First-principles data

Sc5Au3 [P63/mcm] / r2SCAN+rVV10 / energy of formation: -0.68 eV/atom